Computed values

| Crystal | Space group | System | Method | Remark | Result | experimental value |
|---|---|---|---|---|---|---|
| monoclinic Sc2WMn3 | C2/m | (001) surface, terminated by Mn over Sc and, on the other side, terminated by Sc over WMn2 | r2SCAN | - | avg. surface energy γ_s 1.95 J m-2; mean surface stress (f_xx + f_yy)/2 (tension positive) 1.2 N/m | - |
| orthorhombic CdTe | Pbca | (001) surface, 8.0 Å film | LDA | - | surface electron affinity 4.11 eV | CdTe (zinc blende, F-43m): surface electron affinity = 4.3 eV |
| orthorhombic CaSn2O5 | Pbam | (201) surface | r2SCAN | - | surface energy 1.09 J m-2 | - |
| orthorhombic Ba5P2O | Pnma | - | r2SCAN+rVV10 | - | cohesive energy of the solid 4.08 eV/atom; volumetric mass density 4.25 g/cm³ | - |
| CeHo3S6 | P21/m | at 600 K | r2SCAN | - | median free path of the heat carriers 19 nm; κ-weighted median phonon speed 2.2 km s⁻¹; median lifetime of heat-carrying phonons 8.5 ps | - |
| tetragonal Ti2NiIr2AuAl2 | P-4m2 | - | r2SCAN | - | total magnetic moment per atom 0.12 μB per atom | - |
| Lu2SiSe | R-3m | - | r2SCAN-L | - | ΔE_f -1.32 eV/atom | - |
| Fm-3m BaO(100) on a P-4m2 AlInAs2(001) [zincblende (100)] substrate | - | - | r2SCAN+rVV10 with HSE06 band edges | - | VBO (BaO − AlInAs2) -1.37 eV; CBO (BaO − AlInAs2) 0.46 eV | - |
| cubic NiTaF6 | Fm-3m | - | PBEsol | doubtful | frequency of the lowest Γ-point optical mode (negative values denote imaginary frequencies) -70.51 cm^-1 | - |
| Ba2Si3O8 | P21 | electrons | r2SCAN+SOC | - | Seebeck coefficient α for a doping density of 1e+18/cm³ at 600 K -488 μV K⁻¹; Seebeck coefficient α for a doping density of 1e+19/cm³ at 600 K -292 μV K⁻¹; Seebeck coefficient α for a doping density of 1e+20/cm³ at 600 K -118 μV K⁻¹ | - |
| rhombohedral Ca5GdF12 | R32 | - | r2SCAN | the magnetic order is undecided | maximum on-site magnetic moment 6.30 μ_B; spontaneous magnetization 0.32 T; magnitude of the spin polarization at the Fermi level 59 % | - |
| Cd3ZnSe3Te | Cm | +0.75% uniaxial strain along [100] | HSE06 | - | frequency of the lowest Γ-point optical mode (negative values denote imaginary frequencies) 33.38 cm^-1 | - |
| monoclinic MgAlO(PO4) | P2_1/c | - | r2SCAN | - | Fröhlich α (electrons) 2.10; binding energy of the electron polaron 177 meV; electron polaron mass 0.73 m_0; ⟨ħω_LO⟩ 82 meV | - |
| CaCuGeO4·H2O | P21/c | - | r2SCAN | - | total magnetic moment per atom 0.00 μB per atom | - |
| monoclinic C14H18BrNOS | P2_1 | - | r2SCAN+rVV10 | - | mean atoms-in-molecules (AIM) basin volume for C 10.1 Å^3; mean atoms-in-molecules (AIM) basin volume for H 6.5 Å^3; mean atoms-in-molecules (AIM) basin volume for O 16.5 Å^3; mean atoms-in-molecules (AIM) basin volume for N 13.8 Å^3; mean atoms-in-molecules (AIM) basin volume for S 26.2 Å^3; mean atoms-in-molecules (AIM) basin volume for Br 37.3 Å^3 | - |
| hexagonal La6PtSn2 | P-62m | - | r2SCAN | - | zz component of the Sn electric-field-gradient tensor in its principal axis system 3.53 ×10²¹ V/m²; tin electric field gradient (EFG) asymmetry parameter 0.26 | - |